DFT results

1. Li2PbSiSeS3 in Cm: HSE06 calculated smallest direct gap 2.88 eV, calculated band gap with SOC 1.92 eV, calculated lowest direct bandgap including spin-orbit interaction 2.05 eV
2. C5H11NO2 in P21/c, at 2 GPa: LDA (remark: doubtful) electron effective mass 2.99 m_0
3. tetragonal Ti₃Co₂Rh in P4/mmm, no. 123: r2SCAN + spin-orbit coupling spin magnetisation 0.34 T
4. monoclinic InAlSe₃ in C2/m, no. 12: r2SCAN+rVV10 calculated band gap Eg 1.2 eV
5. rhombohedral CuPbF₆ in R-3, no. 148: HSE06 net magnetic moment μ 0.1 μB/atom
6. I4/mmm TiGa3(001) on P-43m Cu3NbS4(100): r2SCAN+rVV10 shortest nearest-neighbour distance across the interface 2.43 angstrom
7. monoclinic BeGe₂P₂ in C2, no. 5: r2SCAN+rVV10 average volume per atom 18 Å3/atom
8. monoclinic CsTl₃Se₂ in C2/m, no. 12: r2SCAN net magnetic moment μ 0.0 μB/atom